Calculated properties

r2SCAN predicts that SrNiC2 (space group Amm2) has an average electron effective mass of 1.10 m_e.